First-principles data

r2SCAN+U predicts that CsCrSnF₆ (No. 8) has a volume of the conventional unit cell of 328.7 Å³ and a number of formula units Z of 2.
PBEsol predicts that LaOs₃Si₂ (No. 191) has a volume of the conventional unit cell of 99.72 Å³, a number of formula units Z of 1 and a volume per atom of 16.62 Å³.
r2SCAN gives Y12Ni6Pb (Im-3) a volume of the conventional unit cell (Z = 2) of 927.6 Å³.
r2SCAN gives Ga₃Rh₅O₁₂ (No. 15) a volume of the conventional unit cell (Z = 4) of 878.4 Å³ and a volume per atom of 10.98 Å³.